DFT results

SnNaP (R3m, no. 160)
functional: r²SCAN+rVV10, harmonic, at constant volume
r²SCAN-calculated harmonic lattice heat capacity C_v at 298 K: 70.2 J/(mol K)

YPt2Be2C (I4/mmm)
functional: r²SCAN, harmonic, at constant volume
r²SCAN-calculated harmonic lattice heat capacity C_v at 298 K: 119.4 J/(mol K)

Al₂Au₂Th (I4/mmm, no. 139), element: Au
functional: r²SCAN, harmonic, at constant volume
r²SCAN-calculated harmonic lattice heat capacity C_v at 298 K: 117.0 J/(mol K)

vacancy-ordered double perovskite Cs₂TeI₆
functional: r²SCAN+rVV10, harmonic, at constant volume
r²SCAN-calculated harmonic lattice heat capacity C_v at 298 K: 222.3 J/(mol K)

OsTe2 (Pnnm), element: Te
functional: r²SCAN+rVV10, harmonic, at constant volume
r²SCAN-calculated harmonic lattice heat capacity C_v at 298 K: 70.8 J/(mol K)

SrSi₂ (P-3m1, no. 164)
functional: r²SCAN, harmonic, at constant volume
r²SCAN-calculated harmonic lattice heat capacity C_v at 298 K: 67.2 J/(mol K)

RuRhSb2 (Pmn21), element: Sb
functional: r²SCAN+rVV10, harmonic, at constant volume
r²SCAN-calculated harmonic lattice heat capacity C_v at 298 K: 94.4 J/(mol K)

AgCs₃O (P6₃/mmc, no. 194), element: Ag
functional: r²SCAN, harmonic, at constant volume
r²SCAN-calculated harmonic lattice heat capacity C_v at 298 K: 122.0 J/(mol K)

LaRhPtGeSi (P4/nmm)
functional: r²SCAN, harmonic, at constant volume
r²SCAN-calculated harmonic lattice heat capacity C_v at 298 K: 117.0 J/(mol K)

calcite-type AlBO3 (R-3c)
functional: r²SCAN, harmonic, at constant volume
r²SCAN-calculated harmonic lattice heat capacity C_v at 298 K: 69.0 J/(mol K)

PdLiH (P4/mmm, no. 123), element: H
functional: r²SCAN, harmonic, at constant volume
r²SCAN-calculated harmonic lattice heat capacity C_v at 298 K: 51.3 J/(mol K)

Au₃KS₂ (P-3m1, no. 164), element: K
functional: r²SCAN, harmonic, at constant volume
r²SCAN-calculated harmonic lattice heat capacity C_v at 298 K: 141.0 J/(mol K)

RbTaF6 (Fm-3m)
functional: r²SCAN, harmonic, at constant volume
r²SCAN-calculated harmonic lattice heat capacity C_v at 298 K: 168.8 J/(mol K)

CaLi₂F₄ (I4/mmm, no. 139)
functional: r²SCAN, harmonic, at constant volume
r²SCAN-calculated harmonic lattice heat capacity C_v at 298 K: 144.9 J/(mol K)

GaAg₂Te₂Br (I-4m2, no. 119), element: Ag
functional: r²SCAN, harmonic, at constant volume
r²SCAN-calculated harmonic lattice heat capacity C_v at 298 K: 145.8 J/(mol K)

AcPd3 (Pm-3m)
functional: r²SCAN, harmonic, at constant volume
r²SCAN-calculated harmonic lattice heat capacity C_v at 298 K: 98.0 J/(mol K)

BeLiBO₃ (P-1, no. 2)
functional: r²SCAN, harmonic, at constant volume
r²SCAN-calculated harmonic lattice heat capacity C_v at 298 K: 83.4 J/(mol K)

AcNaPo₂ (R-3m, no. 166), element: Na
functional: r²SCAN, harmonic, at constant volume
r²SCAN-calculated harmonic lattice heat capacity C_v at 298 K: 98.4 J/(mol K)

NiYSi₂ (Cmcm, no. 63)
functional: r²SCAN, harmonic, at constant volume
r²SCAN-calculated harmonic lattice heat capacity C_v at 298 K: 88.4 J/(mol K)

Ir₃Pa₃Sb₄ (I-43d, no. 220), element: Sb
functional: r²SCAN+rVV10, harmonic, at constant volume
r²SCAN-calculated harmonic lattice heat capacity C_v at 298 K: 242 J/(mol K)

Mg₂Sm₃N₅S₂ (P4/nmm, no. 129)
functional: r²SCAN+rVV10, harmonic, at constant volume
r²SCAN-calculated harmonic lattice heat capacity C_v at 298 K: 258 J/(mol K)

K2SrZnBi2 (R-3m), element: Sr
functional: r²SCAN, harmonic, at constant volume
r²SCAN-calculated harmonic lattice heat capacity C_v at 298 K: 147.0 J/(mol K)

Al₂PtLi (Fm-3m, no. 225)
functional: r²SCAN, harmonic, at constant volume
r²SCAN-calculated harmonic lattice heat capacity C_v at 298 K: 86.0 J/(mol K)

RbKNb2O6 (Cm)
functional: r²SCAN, harmonic, at constant volume
r²SCAN-calculated harmonic lattice heat capacity C_v at 298 K: 199 J/(mol K)